| Formula | Space group | Theory | Result |
|---|---|---|---|
| hexagonal AgCuO2 | P6_3/mmc | r2SCAN | conventional cell volume (Z = 2) 93.60 Å³; volume per atom 11.70 Å³ |
| orthorhombic Sc3RhB2 | Pmmm | r2SCAN | unit cell volume 351.8 Å³; number of atoms in the cell 24; volume per atom 14.66 Å³ |
| BaAgPb6 | P4/mmm | r2SCAN | conventional cell volume (Z = 1) 269.1 Å³ |
| ferroelectric sodium nitrite | - | HSEsol | conventional cell volume 103.6 Å³; number of atoms in the cell 8 |
| rhombohedral Ru4Ir3 | R-3m | r2SCAN | cell volume V (hexagonal axes) 289.8 Å³; number of formula units Z 3 |
| monoclinic Sn2ZrGeS4Se4 | C2 | PBEsol | volume of the conventional unit cell (24 atoms) 676.8 Å³; volume per atom 28.20 Å³ |
| tetragonal Sc2SeN | P4/mmm | PBEsol | unit cell volume (Z = 1) 62.14 Å³; volume per atom 15.53 Å³ |
| tetragonal molybdenum(VI) oxide | P4/ncc | r2SCAN+U+rVV10 | unit-cell volume 213.6 Å³; number of formula units Z 4 |
| cubic Hf3Sn | Pm-3m | PBEsol | unit cell volume 83.97 Å³; number of atoms in the cell 4 |
| orthorhombic Al3As2Sb | Pmn2_1 | HSE06 | unit-cell volume 299.1 Å³; number of atoms in the cell 12 |
| LaPt3 | R-3m | PBE | cell volume V (hexagonal axes, 36 atoms) 707.8 Å³ |
| tetragonal NaAgWO4 | P4_122 | HSE06 | cell volume V (Z = 4) 402.1 Å³ |
| NaGaS2 | I222 | r2SCAN+rVV10 | volume of the unit cell 422.6 Å³; number of atoms in the cell 16 |
| monoclinic KNa2GaS3 | P2_1/c | r2SCAN | volume of the unit cell (28 atoms) 683.2 Å³ |
| monoclinic CoNi3Pt2 | P2/m | r2SCAN | volume of the conventional unit cell (12 atoms) 149.9 Å³; volume per atom 12.49 Å³ |
| ZnO | P42/mnm | rigid-ion Morse (force field) | unit cell volume (8 atoms) 97.16 Å³; volume per atom 12.15 Å³ |
| tetragonal PrCuSb2 | P4/nmm | MACE-MPA-0 (machine-learned potential) | conventional cell volume 197.2 Å³; number of formula units Z 2; volume per atom 24.64 Å³ |
| cubic RbVN2 | Fd-3m | PBEsol | unit cell volume 556.8 Å³; number of formula units Z 8 |
| tetragonal CsRu4Ga2Sb2 | P4/mmm | PBEsol | volume of the conventional unit cell (9 atoms) 186.5 Å³ |
| tetragonal Sr2HfTiO6 | I4/m | PBEsol | cell volume 252.2 Å³; number of formula units Z 2; volume per atom 12.61 Å³ |
| hexagonal CrNb3S6 | P6_322 | r2SCAN+rVV10 | volume of the unit cell 348.6 Å³; number of formula units Z 2 |
| tetragonal Cu2GaBSe4 | I-4 | r2SCAN | cell volume (16 atoms) 308.3 Å³ |
| orthorhombic Ta2Nb3Ag | Cmmm | HSE06 | unit cell volume (Z = 2) 214.2 Å³; volume per atom 17.85 Å³ |
| tetragonal Hf2RhCu | P4/mmm | r2SCAN | cell volume V (4 atoms) 67.84 Å³ |
| Ba2Cu2Al3 | C2/m | r2SCAN | unit-cell volume (14 atoms) 327.7 Å³; volume per atom 23.41 Å³ |
| trigonal thorium oxydifluoride | P-3c1 | r2SCAN+rVV10 | unit cell volume 308.9 Å³; number of formula units Z 6 |
| cubic AgCoZnGa | F-43m | MS-PBEl | cell volume V 226.0 Å³; number of formula units Z 4 |
| Ge2SiN4 | P21/m | PET-MAD-S 1.6 (machine-learned potential) | unit cell volume (Z = 2) 162.8 Å³ |
| trigonal Ga3Al3Te2SeS3 | P31m | LDA | volume of the conventional unit cell (Z = 1) 291.0 Å³ |
| tetragonal SnZn4O5 | I-4 | PBEsol | volume of the conventional unit cell (Z = 2) 260.2 Å³ |
| orthorhombic TiSn3O8 | Immm | r2SCAN | volume of the unit cell 281.7 Å³; number of atoms in the cell 24 |
| orthorhombic TiNbCo2Cu | Ama2 | r2SCAN+rVV10 | cell volume 532.1 Å³; number of atoms in the cell 40 |